Simulation summary

- Hf2 Mo1 P5 Ta2 (space group #187): r2SCAN meta-GGA unit cell volume 164.1 Å³, number of atoms in the cell 10
- Li2 Pt3 (space group #164): MS0 unit cell volume 67.81 Å³, number of formula units Z 1, volume per atom 13.56 Å³
- Cr1 Cs2 Li2 O4 (space group #2): PBE+U unit cell volume (18 atoms) 315.0 Å³
- Hf1 Mo1 Ti1 Zn1 (space group #99): DFT (PBEsol) unit cell volume (4 atoms) 66.05 Å³, volume per atom 16.51 Å³